Simulation summary

La<sub>2</sub>CuAlSe<sub>5</sub> (Cmc2<sub>1</sub>, no. 36) / r2SCAN meta-GGA / spontaneous polarisation 14.7 μC/cm² / switching barrier upper bound 56.3 meV/atom / polar well depth upper bound 56.3 meV/atom / ideal switching field upper bound 33.7 MV/cm / non-polar reference's energy above the crystal 56.3 meV/atom
Ca2AlRhO5 (Cmc21) / r2SCAN meta-GGA / spontaneous polarisation 61.2 μC/cm² / switching barrier upper bound 86.0 meV/atom / polar well depth upper bound 86.0 meV/atom / ideal switching field upper bound 39.0 MV/cm / non-polar reference's energy above the crystal 86.0 meV/atom
ordered In<sub>0.5</sub>Ga<sub>0.5</sub>N (Pmc2<sub>1</sub>, no. 26) / r2SCAN meta-GGA / spontaneous polarisation 119 μC/cm² / switching barrier upper bound 216 meV/atom / polar well depth upper bound 216 meV/atom / ideal switching field upper bound 37.3 MV/cm / non-polar reference's energy above the crystal 216 meV/atom
NbSe<sub>2</sub>I<sub>2</sub> (C2/m, no. 12) / r2SCAN+D4, at 0 K, by one route / spontaneous polarisation 0 μC/cm²
monoclinic praseodymium dititanate / r2SCAN meta-GGA (remark: 4f levels left out) / spontaneous polarisation 25.5 μC/cm² / switching barrier upper bound 13.3 meV/atom / polar well depth upper bound 10.4 meV/atom / ideal switching field upper bound 22.1 MV/cm / non-polar reference's energy above the crystal 10.4 meV/atom
Li2MnSnS4 (Pna21) / r2SCAN meta-GGA / spontaneous polarisation 57.3 μC/cm² / switching barrier upper bound 82.2 meV/atom / polar well depth upper bound 82.2 meV/atom / ideal switching field upper bound 27.1 MV/cm / non-polar reference's energy above the crystal 82.2 meV/atom